Simulation summary

Compound; Space group; Functional; Relative energy of the chalcopyrite form by the RPA [meV per atom]; Absolute RPA energy difference from the chalcopyrite form [meV per atom]
sodium indate (NaInO2); R-3m, #166; the RPA on a second structure type (on r²SCAN's orbitals); 171; 171